Simulation summary

[r2SCAN+rVV10 with HSE06 band edges] I41/a ZrGeO4(001) on Fm-3m BaSe(100): valence-band offset (ZrGeO₄ minus BaSe) = -2.84 eV, conduction-band offset (ZrGeO₄ minus BaSe) = 0.314 eV
[r2SCAN+rVV10 with HSE06 band edges] orthorhombic YF₃(111)/cubic InSb(110): valence-band offset (YF₃ minus InSb) = -6.37 eV, conduction-band offset (YF₃ minus InSb) = 3.85 eV
[r2SCAN+rVV10 with HSE06 band edges] hexagonal BeO(101̄0)/orthorhombic GeS(100): valence-band offset (BeO minus GeS) = -3.88 eV, conduction-band offset (BeO minus GeS) = 4.03 eV
[r2SCAN+rVV10 with HSE06 band edges] cubic Cs₂PbCl₆(100)/cubic CuCl(100), lattice match 2: valence-band offset (Cs₂PbCl₆ minus CuCl) = -1.23 eV, conduction-band offset (Cs₂PbCl₆ minus CuCl) = -1.17 eV
[r2SCAN+rVV10 with HSE06 band edges] F-43m ZnS(110) on P-43m Cu3NbS4(110): valence-band offset (ZnS minus Cu₃NbS₄) = -0.803 eV, conduction-band offset (ZnS minus Cu₃NbS₄) = 0.0229 eV
[r2SCAN+rVV10 with HSE06 band edges] orthorhombic Ba₂ZnAs₂(010)/monoclinic LuNbO₄(110): valence-band offset (Ba₂ZnAs₂ minus LuNbO₄) = 3.56 eV, conduction-band offset (Ba₂ZnAs₂ minus LuNbO₄) = -0.53 eV
[r2SCAN+rVV10 with HSE06 band edges] tetragonal Ba₂SnO₄(001)/monoclinic Al₂O₃(100): valence-band offset (Ba₂SnO₄ minus Al₂O₃) = 0.52 eV, conduction-band offset (Ba₂SnO₄ minus Al₂O₃) = -1.70 eV
[r2SCAN+rVV10 with HSE06 band edges] tetragonal AgTaF₆(001)/triclinic HfZrO₄(001) [baddeleyite (001)]: valence-band offset (AgTaF₆ minus HfZrO₄) = -0.07 eV, conduction-band offset (AgTaF₆ minus HfZrO₄) = -0.24 eV
[r2SCAN+rVV10 with HSE06 band edges] monoclinic ZrSe₃(001)/rhombohedral KLaO₂(101̄4): valence-band offset (ZrSe₃ minus KLaO₂) = -0.181 eV, conduction-band offset (ZrSe₃ minus KLaO₂) = -4.36 eV
[r2SCAN+rVV10 with HSE06 band edges] cubic RbBr(100)/InSe(0001) (P6₃/mmc): valence-band offset (RbBr minus InSe) = -0.93 eV, conduction-band offset (RbBr minus InSe) = 3.31 eV
[r2SCAN+rVV10 with HSE06 band edges] P42/mnm GeO2(110) on P42/mnm TiO2(110), fit 2: valence-band offset (GeO₂ minus TiO₂) = -0.0885 eV, conduction-band offset (GeO₂ minus TiO₂) = 0.287 eV
[r2SCAN+rVV10 with HSE06 band edges] tetragonal CuGaTe₂(110)/tetragonal CuInSe₂(110): valence-band offset (CuGaTe₂ minus CuInSe₂) = 0.503 eV, conduction-band offset (CuGaTe₂ minus CuInSe₂) = 0.961 eV
[r2SCAN+rVV10 with HSE06 band edges] orthorhombic Rb₂PtS₂(011)/hexagonal ZnO(101̄0): valence-band offset (Rb₂PtS₂ minus ZnO) = 1.62 eV, conduction-band offset (Rb₂PtS₂ minus ZnO) = 1.51 eV
[r2SCAN+rVV10 with HSE06 band edges] cubic GeTe(100)/rhombohedral CaPdF₆(112̄0): valence-band offset (GeTe minus CaPdF₆) = 3.77 eV, conduction-band offset (GeTe minus CaPdF₆) = -0.39 eV
[r2SCAN+rVV10 with HSE06 band edges] tetragonal InGaP₂(112) [zincblende (110)]/hexagonal WSe₂(0001): valence-band offset (InGaP₂ minus WSe₂) = -0.384 eV, conduction-band offset (InGaP₂ minus WSe₂) = -0.0194 eV
[r2SCAN+rVV10 with HSE06 band edges] Pm-3m Sr3BiN(100) on I41/a SrZnF4(001): valence-band offset (Sr₃BiN minus SrZnF₄) = 6.79 eV, conduction-band offset (Sr₃BiN minus SrZnF₄) = -0.145 eV